Computed values

Compound; Symmetry; Theory; Remark; Result
Pd4Cu3Ag; P4/mmm, tetragonal; r2SCAN meta-GGA; -; "E above hull 41 meV per atom; atomization energy per atom 3.94 eV/atom; total DOS at the Fermi energy 0.38 per eV per atom; bare electronic specific heat coefficient γ 7.28 mJ/(mol K²); theoretical density 10.73 g/cc"
GeSi2; I-4m2; DFT (PBEsol); -; "lowest optical-branch frequency at the BZ center (negative for an imaginary mode) 97.70 cm-1; isotropically averaged linear thermal expansion coefficient (TEC) at room temperature 3.545 ppm/K; average Grüneisen parameter at room temperature 0.541; heat capacity Cp at room temperature 63.24 J/(mol K); entropy at 298.15 K 70.86 J/(mol K)"
Y2RhIr; Fm-3m, cubic; r2SCAN meta-GGA; -; "E above hull 0.0 meV per atom; atomization energy per atom 6.09 eV/atom; total DOS at the Fermi energy 0.35 per eV per atom; bare electronic specific heat coefficient γ 3.28 mJ/(mol K²); theoretical density 9.86 g/cc; spin-orbit-corrected formation energy per atom -0.877 eV/atom"
amorphous Hf46Si36Zr18 oxide; -; r2SCAN+rVV10; a learned potential made the glass; "lattice vibrational entropy at room temperature 2.15 k_B per atom; phonon zero-point energy 80.7 meV per atom"